Computed values

r²SCAN predicts that W2NiIr (Pmm2) has an average net Bader charge per W atom of 0.69 e, an average net Bader charge per Ni atom of -0.31 e and an average net Bader charge per Ir atom of -1.06 e.
r2SCAN+rVV10 gives C14H8N2O2 (P2_1/c) an average net Bader charge per C atom of 0.29 e, an average net Bader charge per H atom of 0.08 e, an average net Bader charge per O atom of -1.13 e and an average net Bader charge per N atom of -1.22 e.
r2SCAN+rVV10 gives C10H18 (P21/c) an average net Bader charge per C atom of -0.02 e and an average net Bader charge per H atom of 0.01 e.
r²SCAN predicts that Zr3Ti3NiSb2 (P-62m) has an average net Bader charge per Zr atom of 1.11 e, an average net Bader charge per Ti atom of 0.94 e, an average net Bader charge per Ni atom of -2.35 e and an average net Bader charge per Sb atom of -1.89 e.
r²SCAN gives Ni4Pd2Pt (Cmmm) an average net Bader charge per Ni atom of 0.18 e, an average net Bader charge per Pd atom of -0.16 e and an average net Bader charge per Pt atom of -0.42 e.
r2SCAN+rVV10 gives Bi3AmS6 (P2_1/m) an average net Bader charge per Bi atom of 1.37 e, an average net Bader charge per Am atom of 1.78 e and an average net Bader charge per S atom of -0.98 e.
r²SCAN gives V4CoRu5 (P4/mmm) an average net Bader charge per V atom of 1.14 e, an average net Bader charge per Co atom of 0.20 e and an average net Bader charge per Ru atom of -0.95 e.
r²SCAN predicts that NbGeSb (P4/nmm) has an average net Bader charge per Nb atom of 0.97 e, an average net Bader charge per Ge atom of -0.44 e and an average net Bader charge per Sb atom of -0.53 e.
r²SCAN predicts that Y2Pd4GaSn3 (P-4m2) has an average net Bader charge per Y atom of 1.76 e, an average net Bader charge per Pd atom of -0.99 e, an average net Bader charge per Ga atom of 0.15 e and an average net Bader charge per Sn atom of 0.09 e.
r²SCAN gives Li2AgIn (F-43m) an average net Bader charge per Li atom of 0.85 e, an average net Bader charge per Ag atom of -1.10 e and an average net Bader charge per In atom of -0.61 e.
r²SCAN predicts that K4Pb3O8 (R-3m) has an average net Bader charge per K atom of 0.84 e, an average net Bader charge per Pb atom of 2.01 e and an average net Bader charge per O atom of -1.17 e.
r2SCAN+rVV10 gives C12H14FeN2O2S2 (P-1) an average net Bader charge per N atom of -1.17 e, an average net Bader charge per H atom of 0.06 e, an average net Bader charge per Fe atom of 1.05 e, an average net Bader charge per C atom of 0.31 e, an average net Bader charge per O atom of -1.22 e and an average net Bader charge per S atom of -0.39 e.
r²SCAN gives MnNiAu (Imm2) an average net Bader charge per Mn atom of 0.84 e, an average net Bader charge per Ni atom of -0.11 e and an average net Bader charge per Au atom of -0.73 e.
r²SCAN predicts that LaMg2Zn2Sn2 (R-3m) has an average net Bader charge per La atom of 1.36 e, an average net Bader charge per Mg atom of 1.49 e, an average net Bader charge per Zn atom of -0.60 e and an average net Bader charge per Sn atom of -1.57 e.
r2SCAN+rVV10 gives C3H4BrN3O3Pb (Pna2_1) an average net Bader charge per Pb atom of 1.41 e, an average net Bader charge per C atom of 1.32 e, an average net Bader charge per O atom of -1.26 e, an average net Bader charge per N atom of -0.96 e, an average net Bader charge per H atom of 0.49 e and an average net Bader charge per Br atom of -0.67 e.
r²SCAN predicts that Nb5Si3 (pentaniobium trisilicide) (I4/mcm) has an average net Bader charge per Nb atom of 0.74 e and an average net Bader charge per Si atom of -1.24 e.
r2SCAN+rVV10 predicts that MgPb2As2 (Cmc2_1) has an average net Bader charge per Mg atom of 1.59 e, an average net Bader charge per Pb atom of 0.57 e and an average net Bader charge per As atom of -1.36 e.
r²SCAN predicts that K2IrTe3O12 (C2/m) has an average net Bader charge per K atom of 0.92 e, an average net Bader charge per Ir atom of 1.93 e, an average net Bader charge per Te atom of 3.44 e and an average net Bader charge per O atom of -1.17 e.
r²SCAN gives Cu2S (copper(I) sulfide) (R-3m) an average net Bader charge per Cu atom of 0.36 e and an average net Bader charge per S atom of -0.72 e.
r2SCAN+rVV10 predicts that Sr5Ge2P6 (Pbam) has an average net Bader charge per Sr atom of 1.43 e, an average net Bader charge per Ge atom of 0.55 e and an average net Bader charge per P atom of -1.37 e.
r2SCAN+rVV10 gives CsAcMnS4 (P21/m) an average net Bader charge per Cs atom of 0.83 e, an average net Bader charge per Mn atom of 1.20 e, an average net Bader charge per Ac atom of 2.09 e and an average net Bader charge per S atom of -1.03 e.
r²SCAN gives SrRh3Cu2 (P6/mmm) an average net Bader charge per Sr atom of 1.39 e, an average net Bader charge per Rh atom of -0.46 e and an average net Bader charge per Cu atom of -0.01 e.
r²SCAN predicts that BaIrZn2 (Cmcm) has an average net Bader charge per Ba atom of 1.20 e, an average net Bader charge per Ir atom of -1.36 e and an average net Bader charge per Zn atom of 0.08 e.
r²SCAN gives La3Fe2 (C2/m) an average net Bader charge per La atom of 0.76 e and an average net Bader charge per Fe atom of -1.15 e.
r²SCAN gives LaYRhCu (Amm2) an average net Bader charge per La atom of 1.24 e, an average net Bader charge per Y atom of 1.57 e, an average net Bader charge per Rh atom of -1.65 e and an average net Bader charge per Cu atom of -1.16 e.
r²SCAN gives Sr2PtSi3 (P6/mmm) an average net Bader charge per Sr atom of 1.40 e, an average net Bader charge per Pt atom of -1.71 e and an average net Bader charge per Si atom of -0.37 e.
r2SCAN+rVV10 predicts that Cs2P3 (Fddd) has an average net Bader charge per Cs atom of 0.75 e and an average net Bader charge per P atom of -0.50 e.
r²SCAN gives MgSc2TaN4 (P2/m) an average net Bader charge per Mg atom of 1.72 e, an average net Bader charge per Sc atom of 1.83 e, an average net Bader charge per Ta atom of 2.37 e and an average net Bader charge per N atom of -1.94 e.
r²SCAN gives Li6Sb2S7 (C2/m) an average net Bader charge per Li atom of 0.90 e, an average net Bader charge per Sb atom of 1.52 e and an average net Bader charge per S atom of -1.20 e.